DFT results

At the r²SCAN+U level, rhombohedral CuO$_3$Ta [R$\bar{3}$c] shows a bulk modulus of 225 GPa.
At the r²SCAN+U level, monoclinic CrMgNa$_2$O$_4$ [Pc] shows a bulk modulus of 72 GPa.
At the r²SCAN+rVV10 level, triclinic C$_{14}$H$_{23}$NOSi [P$\bar{1}$] shows a bulk modulus of 9 GPa.
According to PET-OMAD-S+D3(BJ) (machine-learned potential), triclinic AsCo$_2$O$_8$P [P$\bar{1}$] has a bulk modulus of 88 GPa.
According to r²SCAN, tetragonal Al$_2$Fe$_2$Hf$_2$IrRh [P$\bar{4}$m2] has a bulk modulus of 207 GPa.
At the r²SCAN level, α-V2O5 [Pmmn] shows a bulk modulus of 65 GPa. As measured, it has a bulk modulus of 50 GPa.
At the r²SCAN level, monoclinic GeSSe$_2$Y$_4$ [P2/m] shows a bulk modulus of 80 GPa.
According to r²SCAN+rVV10, monoclinic As$_2$ISb$_5$Ta$_{10}$ [Pm] has a bulk modulus of 121 GPa.